Simulation summary

corundum-type indium(III) sulfide
functional: PET-OMAD-S (machine-learned potential)
cell volume V (hexagonal axes): 659.5 Å³
number of formula units Z: 6

ZrNb5C4 (C2/m)
functional: r2SCAN meta-GGA
volume of the unit cell: 270.0 Å³
number of formula units Z: 2

CrFeZnO4 (No. 74)
functional: r2SCANh
cell volume (28 atoms): 291.8 Å³
volume per atom: 10.42 Å³

GeBi2Te4 (No. 119)
functional: DFT-LDA
cell volume: 449.1 Å³
number of atoms in the cell: 14

Bi2Ge3O9 (No. 176)
functional: HSE06+D3
unit cell volume: 410.5 Å³
number of atoms in the cell: 28

CaRuO4 (I41/amd)
functional: DFT (PBEsol)
unit cell volume: 350.0 Å³
number of formula units Z: 4
volume per atom: 14.58 Å³

La2O2Br (No. 129)
functional: r2SCAN+rVV10
cell volume (Z = 2): 233.0 Å³
volume per atom: 23.30 Å³

InCuAg (No. 139)
functional: DFT-LDA
conventional cell volume (Z = 4): 205.0 Å³

InZrMgC (No. 187)
functional: r2SCAN meta-GGA
unit cell volume (8 atoms): 147.2 Å³
volume per atom: 18.40 Å³

K2Na5O2I3 (I4/mmm)
functional: r2SCAN meta-GGA
cell volume V (Z = 2): 610.6 Å³
volume per atom: 25.44 Å³

Al2InC (No. 194)
functional: optB88-vdW
volume of the conventional unit cell (Z = 2): 123.4 Å³

Ra3SnO4 (Pmn21)
functional: r2SCAN meta-GGA
cell volume V (Z = 2): 350.1 Å³

RuPdYO5 (No. 10)
functional: r2SCAN meta-GGA
unit cell volume: 375.7 Å³
number of atoms in the cell: 32
volume per atom: 11.74 Å³

Al10NiCuTi2 (No. 6)
functional: SevenNet-0 (machine-learned potential)
conventional cell volume: 219.2 Å³
number of formula units Z: 1

Ga3Ag4Mg4 (No. 12)
functional: r2SCAN meta-GGA
volume of the unit cell: 394.0 Å³
number of atoms in the cell: 22
volume per atom: 17.91 Å³

Al2BiLaO6 (No. 155)
functional: DFT (PBEsol)
conventional cell volume (hexagonal axes, Z = 3): 322.9 Å³

AlCdRh4Sc2 (No. 123)
functional: rev-vdW-DF2
volume of the conventional unit cell: 125.9 Å³
number of atoms in the cell: 8

NiPtCo (No. 44)
functional: DFT (PBEsol)
cell volume (6 atoms): 72.63 Å³

BaCdAu2As2 (P-3m1)
functional: AM05
conventional cell volume (6 atoms): 136.5 Å³

Al4PtFe3 (No. 47)
functional: r2SCAN meta-GGA
cell volume V (Z = 1): 104.4 Å³
volume per atom: 13.05 Å³

HfAg2TeO6 (No. 163)
functional: r2SCAN meta-GGA
volume of the unit cell: 283.0 Å³
number of atoms in the cell: 20

AlNi12VTi2 (No. 187)
functional: r2SCAN meta-GGA
volume of the conventional unit cell (16 atoms): 178.1 Å³

ZrLi2RbCsSe4 (No. 3)
functional: HSE06 hybrid DFT
volume of the unit cell: 286.0 Å³
number of formula units Z: 1
volume per atom: 31.77 Å³

FeHf2Si (No. 63)
functional: DFT (PBEsol)
cell volume: 254.6 Å³
number of atoms in the cell: 16